Calculated properties

We ran r2SCAN's bands fitted to HSE06's (with spin-orbit coupling) on Cd3ZnSe4 (space group P-43m) and found that its E_CBM − E_VBM of the bands used (HSE06+SOC) is 1.56 eV. When Cd₂Te₃O₈ (space group C2/c, No. 15) (temperature: 900, bands: hse06, carriers: electrons, doping: 19) is calculated with r2SCAN's bands fitted to HSE06's (with spin-orbit coupling), the E_CBM − E_VBM of the bands used (HSE06+SOC) is 4.69 eV. When Ca2BiO2(AsO4) (space group Cmc21) is calculated with r2SCAN's bands fitted to HSE06's (with spin-orbit coupling), the E_CBM − E_VBM of the bands used (HSE06+SOC) is 4.16 eV.